Computed values

According to PBE, ordered In0.5Ga0.5As0.25Sb0.75 in R3m has a volume of the conventional unit cell (hexagonal axes) of 760.0 Å³ and a number of atoms in the cell of 24.
According to r2SCAN, B2Pt6Y in P6/mmm has a unit cell volume (Z = 1) of 147.2 Å³ and a volume per atom of 16.35 Å³.
At the LDA level, Al2CuRu in P4/mmm shows a unit cell volume of 51.11 Å³ and a number of atoms in the cell of 4.
According to LDA, Ga3AlSbAs3 in Amm2 has a volume of the unit cell of 379.2 Å³, a number of atoms in the cell of 16 and a volume per atom of 23.70 Å³.
At the HSE06 level, Cd5Hf4Zn2 in P2/m shows a cell volume V of 222.9 Å³ and a number of formula units Z of 1.
At the r2SCAN+rVV10 level, Li2TlAg3Br6 in C2/m shows a unit cell volume of 612.0 Å³, a number of formula units Z of 2 and a volume per atom of 25.50 Å³.
At the r2SCAN level, cryolite (AlF6Na3) shows a volume of the conventional unit cell (20 atoms) of 230.6 Å³ and a volume per atom of 11.53 Å³.
According to r2SCAN, COs2ReW2 in P-6m2 has a volume of the conventional unit cell (6 atoms) of 79.80 Å³.
According to MACE-MPA-0 (machine-learned potential), BNbO4 in F-43m has a cell volume V of 446.5 Å³ and a number of atoms in the cell of 24.
According to HSE06+D3, AgAuS in Cmcm has a unit cell volume of 236.6 Å³, a number of formula units Z of 4 and a volume per atom of 19.72 Å³.
At the LDA level, Ge2SSe in Pmm2 shows a cell volume V of 80.95 Å³ and a number of formula units Z of 1.
According to HSE06, CaCuSn in P4/nmm has a unit cell volume (Z = 2) of 141.9 Å³.